{"formula": "orthorhombic HfAu3", "sg": "Pmmn", "xc": "r²SCAN+rVV10", "unit-cell volume [Å³]": 141.6, "number of atoms in the cell": 8, "volume per atom [Å³]": 17.70}
{"formula": "monoclinic SrSn2O3", "sg": "P21/m", "xc": "DFT (PBEsol)", "volume of the conventional unit cell (Z = 2) [Å³]": 204.9}